Simulation summary

* FeNi5Pd12 (space group Cmmm): r²SCAN E_hull 2 meV atom⁻¹, cohesive energy 4.34 eV/atom, DOS(EF) 0.72 per eV per atom, γ_bare 30.8 mJ/(mol K²), crystal density 10.96 g/cm3
* Pd13Ag3 (space group Amm2): r²SCAN E_hull 15 meV atom⁻¹, cohesive energy 3.88 eV/atom, DOS(EF) 1.21 per eV per atom, γ_bare 45.4 mJ/(mol K²), crystal density 11.55 g/cm3
* nickel tin antimonide (Ni3SnSb5) (space group #10): r²SCAN E_hull 5 meV atom⁻¹, cohesive energy 3.51 eV/atom, DOS(EF) 0.36 per eV per atom, γ_bare 7.65 mJ/(mol K²), crystal density 7.93 g/cm3, DFT+SOC formation energy -0.180 eV/atom
* Rh-Cu-Ga compound Rh3CuGa4 (space group #139): r²SCAN E_hull 63 meV atom⁻¹, cohesive energy 4.48 eV/atom, DOS(EF) 0.29 per eV per atom, γ_bare 5.44 mJ/(mol K²), crystal density 9.94 g/cm3
* sodium ytterbium selenide (NaYbSe2) (space group #194): r2SCAN+rVV10 E_hull 32 meV atom⁻¹, cohesive energy 3.95 eV/atom, DOS(EF) 0.67 per eV per atom, γ_bare 6.28 mJ/(mol K²), crystal density 5.89 g/cm3, DFT+SOC formation energy -1.770 eV/atom
* Sr2Y3Te6 (space group C2/m): r2SCAN+rVV10 E_hull 13 meV atom⁻¹, cohesive energy 4.70 eV/atom, DOS(EF) 0.29 per eV per atom, γ_bare 7.6 mJ/(mol K²), crystal density 5.26 g/cm3, DFT+SOC formation energy -1.790 eV/atom
* Ca-La-Pd-Au compound CaLaPdAu (space group #216): r²SCAN E_hull 50 meV atom⁻¹, cohesive energy 4.18 eV/atom, DOS(EF) 0.61 per eV per atom, γ_bare 5.76 mJ/(mol K²), crystal density 8.26 g/cm3, DFT+SOC formation energy -0.802 eV/atom
* Er5Si3C (space group #193): r²SCAN E_hull 37 meV atom⁻¹, DOS(EF) 0.68 per eV per atom, γ_bare 14.49 mJ/(mol K²), crystal density 8.11 g/cm3
* calcium gallium germanide (Ca2Ga5Ge) (space group #63): r²SCAN E_hull 41 meV atom⁻¹, cohesive energy 3.24 eV/atom, DOS(EF) 0.27 per eV per atom, γ_bare 5.04 mJ/(mol K²), crystal density 5.02 g/cm3
* potassium manganese hafnium sulfide (KMnHfS3) (space group #63): r²SCAN E_hull 34 meV atom⁻¹, cohesive energy 4.73 eV/atom, DOS(EF) 0.21 per eV per atom, γ_bare 3.00 mJ/(mol K²), crystal density 4.61 g/cm3, DFT+SOC formation energy -1.512 eV/atom
* vanadium nickel silicide (V2Ni9Si) (space group #123): r²SCAN E_hull 35 meV atom⁻¹, cohesive energy 4.92 eV/atom, DOS(EF) 0.82 per eV per atom, γ_bare 23.3 mJ/(mol K²), crystal density 8.47 g/cm3
* EuCuO2 (space group R-3m): r2SCAN+U E_hull 0.0 meV atom⁻¹, DOS(EF) 0.12 per eV per atom, γ_bare 1.16 mJ/(mol K²), crystal density 6.29 g/cm3
* Yb-Co compound YbCo3 (space group #166): r²SCAN E_hull 0.0 meV atom⁻¹, cohesive energy 4.10 eV/atom, DOS(EF) 1.02 per eV per atom, γ_bare 9.60 mJ/(mol K²), crystal density 10.15 g/cm3, DFT+SOC formation energy -0.074 eV/atom
* Ni-Pd-Cu compound NiPd3Cu2 (space group #65): r²SCAN E_hull 16 meV atom⁻¹, cohesive energy 4.20 eV/atom, DOS(EF) 0.44 per eV per atom, γ_bare 6.24 mJ/(mol K²), crystal density 10.58 g/cm3
* La-Pd-Cu-Zn compound La2Pd4CuZn3 (space group #115): r²SCAN E_hull 45 meV atom⁻¹, cohesive energy 3.87 eV/atom, DOS(EF) 0.45 per eV per atom, γ_bare 10.6 mJ/(mol K²), crystal density 8.42 g/cm3
* Ba4GeSb (space group #62): r²SCAN E_hull 40 meV atom⁻¹, cohesive energy 3.27 eV/atom, DOS(EF) 0.13 per eV per atom, γ_bare 1.80 mJ/(mol K²), crystal density 4.99 g/cm3, DFT+SOC formation energy -0.843 eV/atom
* Cr-Ag compound CrAg8 (space group #139): r²SCAN E_hull 74 meV atom⁻¹, cohesive energy 2.86 eV/atom, DOS(EF) 0.26 per eV per atom, γ_bare 5.58 mJ/(mol K²), crystal density 9.80 g/cm3
* MgVB3 (space group Cmcm): r²SCAN E_hull 94 meV atom⁻¹, cohesive energy 5.44 eV/atom, DOS(EF) 0.15 per eV per atom, γ_bare 1.75 mJ/(mol K²), crystal density 3.83 g/cm3
* copper aluminum silicide (CuAl6Si2) (space group #189): r²SCAN E_hull 124 meV atom⁻¹, cohesive energy 3.81 eV/atom, DOS(EF) 0.34 per eV per atom, γ_bare 7.11 mJ/(mol K²), crystal density 3.35 g/cm3
* Cr(SO4)2 (space group #12): r2SCAN+U+rVV10 E_hull 120 meV atom⁻¹, DOS(EF) 0.20 per eV per atom, γ_bare 5.2 mJ/(mol K²), crystal density 2.99 g/cm3
* Mn-Fe compound Mn3Fe (space group #25): r²SCAN E_hull 102 meV atom⁻¹, cohesive energy 3.49 eV/atom, DOS(EF) 0.61 per eV per atom, γ_bare 5.76 mJ/(mol K²), crystal density 6.61 g/cm3
* Pt-Zn-In compound PtZnIn4 (space group #123): r²SCAN E_hull 0.0 meV atom⁻¹, cohesive energy 3.11 eV/atom, DOS(EF) 0.34 per eV per atom, γ_bare 4.80 mJ/(mol K²), crystal density 8.92 g/cm3, DFT+SOC formation energy -0.313 eV/atom
* Zr-Au-Zn compound Zr2Au2Zn15 (space group #166): r²SCAN E_hull 3 meV atom⁻¹, cohesive energy 2.35 eV/atom, DOS(EF) 0.25 per eV per atom, γ_bare 11.2 mJ/(mol K²), crystal density 9.03 g/cm3, DFT+SOC formation energy -0.236 eV/atom
* Mg-Cu-Au-Zn compound MgCuAu4Zn2 (space group #166): r²SCAN E_hull 11 meV atom⁻¹, cohesive energy 3.07 eV/atom, DOS(EF) 0.25 per eV per atom, γ_bare 4.64 mJ/(mol K²), crystal density 13.31 g/cm3, DFT+SOC formation energy -0.294 eV/atom
* LaInGaSn (space group Pmmm): r²SCAN E_hull 70 meV atom⁻¹, cohesive energy 3.66 eV/atom, DOS(EF) 0.45 per eV per atom, γ_bare 4.24 mJ/(mol K²), crystal density 7.17 g/cm3, DFT+SOC formation energy -0.558 eV/atom
* Y-Hf-Pt compound Y2HfPt9 (space group #123): r²SCAN E_hull 1 meV atom⁻¹, cohesive energy 6.58 eV/atom, DOS(EF) 0.52 per eV per atom, γ_bare 14.6 mJ/(mol K²), crystal density 17.39 g/cm3, DFT+SOC formation energy -1.059 eV/atom
* Mg-Pt compound Mg5Pt (space group #189): r²SCAN E_hull 83 meV atom⁻¹, cohesive energy 2.70 eV/atom, DOS(EF) 0.37 per eV per atom, γ_bare 5.22 mJ/(mol K²), crystal density 4.64 g/cm3, DFT+SOC formation energy -0.319 eV/atom
* palladium hafnium antimonide (Pd2HfSb) (space group #123): r²SCAN E_hull 155 meV atom⁻¹, cohesive energy 4.90 eV/atom, DOS(EF) 0.30 per eV per atom, γ_bare 2.80 mJ/(mol K²), crystal density 11.43 g/cm3, DFT+SOC formation energy -0.619 eV/atom
* Y-Pd-Zn compound YPd2Zn10 (space group #69): r²SCAN E_hull 68 meV atom⁻¹, cohesive energy 2.40 eV/atom, DOS(EF) 0.42 per eV per atom, γ_bare 12.9 mJ/(mol K²), crystal density 7.86 g/cm3
* Sc2Ni2Zn3 (space group C2/m): r²SCAN E_hull 0.0 meV atom⁻¹, cohesive energy 3.56 eV/atom, DOS(EF) 0.51 per eV per atom, γ_bare 8.47 mJ/(mol K²), crystal density 6.33 g/cm3
* Sc-Ir-Pt-Zn compound ScIrPtZn (space group #216): r²SCAN E_hull 53 meV atom⁻¹, cohesive energy 5.42 eV/atom, DOS(EF) 0.25 per eV per atom, γ_bare 2.32 mJ/(mol K²), crystal density 13.51 g/cm3, DFT+SOC formation energy -0.819 eV/atom
* Fe2Pt (space group Immm): r²SCAN E_hull 32 meV atom⁻¹, cohesive energy 5.22 eV/atom, DOS(EF) 0.55 per eV per atom, γ_bare 3.93 mJ/(mol K²), crystal density 12.71 g/cm3, DFT+SOC formation energy -0.212 eV/atom